Calculated properties

Calculations on Ni2MoO6 (P-1) with r²SCAN+U yield a unit-cell volume of 211.9 Å³ and a number of formula units Z of 2.